Computed values

r2SCAN+rVV10 gives Br5ClTcTl2 [I4mm, #107] a largest local spin moment inside an integration sphere of 2.04 Bohr magnetons.